When Sr3OsN3 (P6_3/m, hexagonal) is calculated with r²SCAN, the largest spin moment within a sphere is 0.55 μB.
When double perovskite La2MnTiO6 is calculated with r2SCAN+U, the largest spin moment within a sphere is 4.18 μB and the best other order less best altermagnet is -1.6 meV per magnetic atom.
When MgIr2O6 (P4_2/mnm, tetragonal) is calculated with r²SCAN, the largest spin moment within a sphere is 0.38 μB.
We ran r²SCAN on Sr2TiPd3Sb4 (P-4m2, tetragonal) and found that its largest spin moment within a sphere is 0.54 μB.
We ran r2SCAN+rVV10 on Cs2RuCl4F2 (I4/mmm, tetragonal) and found that its largest spin moment within a sphere is 1.15 μB.
When CrRh3Ga2 (P-3m1) is calculated with r²SCAN, the largest spin moment within a sphere is 3.08 μB.
When Nb2CoAl3 (P6_3/mmc, hexagonal) is calculated with r²SCAN, the largest spin moment within a sphere is 1.01 μB, the mean spin splitting in the top 1 eV of filled states is 0.035 eV, the mean spin splitting in the bottom 1 eV of empty states is 0.045 eV, the largest spin polarisation of a current is 0.0 % and the best other order less best altermagnet is 2.4 meV per magnetic atom.
When Mg2CoIrGe2 (Ibam, orthorhombic) is calculated with r²SCAN, the largest spin moment within a sphere is 0.60 μB.